DFT results

WC run on rhombohedral NbW (R-3m) finished: conventional cell volume (hexagonal axes) = 102.1 Å³, number of formula units Z = 3
hybrid DFT (HSE06) run on tetragonal KHgI (P4/nmm) finished: conventional cell volume = 345.4 Å³, number of formula units Z = 2
DFT (r2SCAN) run on monoclinic WTi3O8 (C2/m) finished: unit cell volume = 257.9 Å³, number of atoms in the cell = 24, volume per atom = 10.75 Å³
PBEsol+D3 run on hexagonal Na2SeS (P63mc) finished: unit cell volume = 178.0 Å³, number of formula units Z = 2
DFT (PBE) run on trigonal V3MnFeGe3 (P-31m) finished: unit-cell volume = 215.2 Å³, number of formula units Z = 2
PET-MAD-S 1.6 (machine-learned potential) run on trigonal ScHf3C2Te2 (P3m1) finished: unit cell volume (8 atoms) = 140.6 Å³, volume per atom = 17.57 Å³
DFT (PBEsol) run on trigonal HfTi2C2N (P3m1) finished: unit cell volume (6 atoms) = 62.94 Å³
DFT (r2SCAN) run on Ta2As (P4/nmm) finished: cell volume V = 106.6 Å³, number of formula units Z = 2
r²SCAN+rVV10 run on orthorhombic AlGe2Si2As (Pmn21) finished: unit cell volume (Z = 4) = 520.8 Å³
DFT (r2SCAN) run on Mg3MoN4 (P1) finished: volume of the conventional unit cell (24 atoms) = 245.8 Å³
DFT (PBE) run on Cd3Zn3Se2Te4 (P3m1) finished: unit cell volume = 368.5 Å³, number of formula units Z = 1, volume per atom = 30.71 Å³
r²SCAN+rVV10 run on tetragonal ZrMnGe (I4/mmm) finished: unit cell volume = 208.5 Å³, number of formula units Z = 4